Sn4PSe3 in I4/mmm
functional: r²SCAN+rVV10
hull distance: 78 meV atom⁻¹
E_coh per atom: 3.49 eV atom⁻¹
N(E_F): 0.35 per eV per atom
band-structure Sommerfeld coefficient γ_band: 6.64 mJ/(mol K²)
volumetric mass density: 6.10 g/cc
formation energy with SOC: -0.288 eV atom⁻¹